When Ga₂Hf₃Ru (P4/mmm, #123) is calculated with r²SCAN, the volume of the conventional unit cell is 106.3 Å³, the number of atoms in the cell is 6 and the volume per atom is 17.72 Å³.
When SiSe2 (C2221) is calculated with rVV10, the volume of the conventional unit cell (Z = 8) is 688.2 Å³.
When Cl₃₂CuLi₂₃Mn₄ (C2/m, #12) is calculated with r²SCAN+U, the volume of the conventional unit cell is 2180 Å³, the number of formula units Z is 2 and the volume per atom is 18.17 Å³.
When STeTi (P3̄m1, #164) is calculated with PBE+D3(BJ), the volume of the conventional unit cell is 133.6 Å³ and the number of formula units Z is 2.
We ran PET-OMat-S (machine-learned potential) on V3W (Fm-3m) and found that its volume of the conventional unit cell (Z = 4) is 225.5 Å³ and its volume per atom is 14.09 Å³.
When HfHo₃N₄ (Pm3̄m, #221) is calculated with r²SCAN, the volume of the conventional unit cell is 107.5 Å³ and the number of atoms in the cell is 8.
When wurtzite zinc sulfide (P6₃mc, #186) is calculated with optB86b-vdW, the volume of the conventional unit cell is 78.92 Å³ and the number of atoms in the cell is 4.
We ran rev-vdW-DF2 on 1T-tantalum diselenide (P3̄m1, #164) and found that its volume of the conventional unit cell (Z = 1) is 65.34 Å³.
We ran RPBE on Co3O4 (Fd-3m) (remark: doubtful) and found that its volume of the conventional unit cell is 537.7 Å³ and its number of formula units Z is 8.
When SeTa₂ (C2/m, #12) is calculated with r²SCAN, the volume of the conventional unit cell (Z = 8) is 443.5 Å³ and the volume per atom is 18.48 Å³.
When LiBaSb (P63/mmc) is calculated with PET-OMAD-S (machine-learned potential), the volume of the conventional unit cell is 184.5 Å³ and the number of atoms in the cell is 6.
We ran revTPSS on B2 AlPd and found that its volume of the conventional unit cell is 28.24 Å³ and its number of atoms in the cell is 2.